DFT results

r2SCAN+rVV10 predicts that K2Hg3Ta2S8 in C2 has a quadrupole coupling size (Ta) of 313 MHz and a highest NQR line (Ta) of 63.5 MHz.
r²SCAN predicts that KHoMo2O8 in Pbcn has a quadrupole coupling size (Mo) of 4.64 MHz and a highest NQR line (Mo) of 1.35 MHz.